First-principles data

Within DFT (r2SCAN), AuZr₄C₂ (space group Cmcm) is found to have a CIE 1976 lightness of 70, an a* of 3, a CIE b* of 1 and a C*_ab of 3.

SnGa₄Sb₂Se (space group I4̄2m) was studied in r²SCAN+rVV10, where its single-axis rms displacement u_rms (Ga, 298 K) equals 0.113 Å, its single-axis rms displacement u_rms (Sn, 298 K) equals 0.108 Å, its single-axis rms displacement u_rms (Sb, 298 K) equals 0.103 Å and its single-axis rms displacement u_rms (Se, 298 K) equals 0.099 Å.

Within DFT (r2SCAN), Sc₇C₅(0 0 1) (space group C2/m) (top layer Sc, then C) is found to have an E_vac − E_F of 3.22 eV.

SnNb₂Hf (space group P4/mmm) was studied in DFT (r2SCAN), where its unscreened Drude plasma energy equals 4.23 eV, its lowest bare plasma energy over all polarisations equals 4.16 eV, its energy of the lowest-lying plasmon equals 18.76 eV, its α_s (opaque sample) equals 40 %, its T_vis of a 10 nm film equals 17 % and its width of the energy range where the principal components of Re ε differ in sign equals 0.00 eV.